Compound & Space group & System & Functional & Result \\
\hline
CaAuAs & P-6m2 & - & PET-OMAD-S (machine-learned potential) & lowest optical phonon at the zone centre (negative if imaginary) 28.00 cm⁻¹ \\
Nb3MoS8 & R3m & -1.5% biaxial strain in the (0001) plane & r²SCAN+D3(BJ) & lowest optical phonon at the zone centre (negative if imaginary) 93.29 cm⁻¹ \\
In2SnPb & I-4m2 & -2% uniaxial strain along [010] & DFT (r2SCAN) & lowest optical phonon at the zone centre (negative if imaginary) 42.78 cm⁻¹ \\
Ag$_{2}$Sc$_{2}$S$_{3}$Se & #5 & - & DFT (r2SCAN) & lowest optical phonon at the zone centre (negative if imaginary) 25.17 cm⁻¹; mean electronic relative permittivity 6.046; long-wavelength refractive index (mean over directions) 2.459 \\
BaSrCu$_{3}$O$_{5}$ & #38 & (001)-plane biaxial strain: -2% & DFT (r2SCAN) & lowest optical phonon at the zone centre (negative if imaginary) 59.36 cm⁻¹ \\
zirconium monotelluride (ZrTe) & #129 & (001)-plane biaxial strain: +1.2% & optB88-vdW & lowest optical phonon at the zone centre (negative if imaginary) 52.65 cm⁻¹ \\
BeCdSeTe & P3m1 & - & DFT (PBEsol) & lowest optical phonon at the zone centre (negative if imaginary) 48.31 cm⁻¹ \\
Zr$_{3}$N$_{2}$ & #166 & - & hybrid DFT (HSE06) & lowest optical phonon at the zone centre (negative if imaginary) 104.9 cm⁻¹ \\
SrTlO$_{6}$I & #149 & - & DFT (PBEsol) & lowest optical phonon at the zone centre (negative if imaginary) 58.62 cm⁻¹ \\
Sn7Se5Te2 & R-3m & +6.75% shear strain between [11-20] and [0001] & DFT (PBEsol) & lowest optical phonon at the zone centre (negative if imaginary) -40.30 cm⁻¹ \\
Zr$_{2}$N & #141 & (001)-plane biaxial strain: +1.5% & DFT (r2SCAN) & lowest optical phonon at the zone centre (negative if imaginary) 159.4 cm⁻¹ \\
TaCo$_{2}$B$_{4}$ & #71 & - & DFT (r2SCAN) & lowest optical phonon at the zone centre (negative if imaginary) 171.2 cm⁻¹ \\
LaAgCdAs$_{2}$ & #156 & - & DFT (r2SCAN) & lowest optical phonon at the zone centre (negative if imaginary) 57.90 cm⁻¹; mean lattice thermal conductivity at 300 K 2.204 W/(m K); lattice thermal conductivity across the c axis at 300 K 2.654 W/(m K); lattice thermal conductivity along the c axis at 300 K 1.305 W/(m K); mean lattice thermal conductivity at 300 K with a single isotope of each element 2.210 W/(m K) \\
AlAsGeSe & P3m1 & on the lattice of AlAsSiSe & HSE06+D3 & lowest optical phonon at the zone centre (negative if imaginary) 63.12 cm⁻¹ \\
TiRuAl$_{2}$ & #216 & (001)-plane biaxial strain: +2.4% & DFT (PBEsol) & lowest optical phonon at the zone centre (negative if imaginary) 177.4 cm⁻¹ \\
Sn$_{4}$MgS$_{5}$ & #166 & - & MACE-MPA-0 (machine-learned potential) & lowest optical phonon at the zone centre (negative if imaginary) 34.13 cm⁻¹ \\
In3Al2P2Sb3 & R3m & +3% uniaxial strain along [1-100] & DFT (r2SCAN) & lowest optical phonon at the zone centre (negative if imaginary) 28.00 cm⁻¹ \\
K$_{4}$NiP$_{2}$S$_{8}$ & #2 & - & DFT (PBEsol) & lowest optical phonon at the zone centre (negative if imaginary) 35.81 cm⁻¹ \\
BaAg$_{3}$Ga & #107 & - & DFT (PBEsol) & lowest optical phonon at the zone centre (negative if imaginary) 18.73 cm⁻¹ \\
Pd3Cu5 & Cmmm & - & MEAM (force field) & lowest optical phonon at the zone centre (negative if imaginary) 88.29 cm⁻¹ \\
barium sulphate (BaSO$_{4}$) & #63 & - & PET-MAD-S 1.6 (machine-learned potential) & lowest optical phonon at the zone centre (negative if imaginary) 29.27 cm⁻¹ \\
Cu$_{2}$SnS$_{2}$Se & #36 & - & DFT (PBEsol) & lowest optical phonon at the zone centre (negative if imaginary) 41.93 cm⁻¹ \\
ordered GaP$_{0.5}$Sb$_{0.5}$ & #12 & - & SOGGA11 & lowest optical phonon at the zone centre (negative if imaginary) 85.36 cm⁻¹ \\
RbK2LaBr6 & R3 & - & DFT (r2SCAN) & lowest optical phonon at the zone centre (negative if imaginary) 35.62 cm⁻¹; mean electronic relative permittivity 2.548; long-wavelength refractive index (mean over directions) 1.596; birefringence (extraordinary less ordinary index) -0.003 \\
VAgZn$_{2}$ & #123 & - & hybrid DFT (HSE06) & lowest optical phonon at the zone centre (negative if imaginary) 90.19 cm⁻¹ \\
Si2S3O & C2 & +1% biaxial strain in the (010) plane & DFT (PBEsol) & lowest optical phonon at the zone centre (negative if imaginary) 99.23 cm⁻¹ \\
rubidium magnesium trichloride (RbMgCl$_{3}$) & #221 & (110)-plane biaxial strain: +0.5% & PBEsol+D3 & lowest optical phonon at the zone centre (negative if imaginary) 80.44 cm⁻¹ \\
LiNi2P2 & I4/mmm & +4.5% biaxial strain in the (001) plane, other dimensions held & DFT (r2SCAN) & lowest optical phonon at the zone centre (negative if imaginary) 126.3 cm⁻¹ \\
manganese(II) orthovanadate (Mn$_{3}$V$_{2}$O$_{8}$) & #2 & keeping the Zn$_{3}$V$_{2}$O$_{8}$ lattice & hybrid DFT (HSE06) & lowest optical phonon at the zone centre (negative if imaginary) -64.54 cm⁻¹ \\
BaSe$_{2}$S & #113 & -1% uniaxial strain parallel to [100] & DFT (r2SCAN) & lowest optical phonon at the zone centre (negative if imaginary) 63.63 cm⁻¹ \\
Ta$_{2}$VPd$_{9}$ & #123 & - & SevenNet-l3i5 (machine-learned potential) & lowest optical phonon at the zone centre (negative if imaginary) 42.65 cm⁻¹ \\
LaY$_{2}$In & #123 & - & DFT (PBEsol) & lowest optical phonon at the zone centre (negative if imaginary) 76.59 cm⁻¹ \\